Simulation summary

crystal  space group  method  result
W2Si3Ge  Amm2  PET-OMAD-S (machine-learned potential)  unit cell volume 167.4 Å³; number of formula units Z 2; volume per atom 13.95 Å³
monoclinic ordered Ta0.5Nb0.5PtPd4  C2/m, no. 12  HSE06  cell volume (24 atoms) 365.1 Å³; volume per atom 15.21 Å³
cubic Ca4GeBr4  P-43m, no. 215  PET-OMat-S (machine-learned potential)  volume of the unit cell (9 atoms) 326.2 Å³; volume per atom 36.25 Å³
BaNiZnF6  P312  HSE06  volume of the conventional unit cell (Z = 1) 139.5 Å³; volume per atom 15.50 Å³
hcp iridium  P63/mmc, no. 194  PET-OMat-S (machine-learned potential)  volume of the unit cell 29.13 Å³; number of atoms in the cell 2
tetragonal ordered Zr0.5Ti0.5O2  I-4m2, no. 119  LDA  unit cell volume 150.3 Å³; number of atoms in the cell 12; volume per atom 12.52 Å³
V2FePtNi4Pd4  P1  PBEsol  unit cell volume 153.0 Å³; number of atoms in the cell 12
tetragonal W2Ge3Si  P4mm, no. 99  r2SCAN  conventional cell volume 87.84 Å³; number of formula units Z 1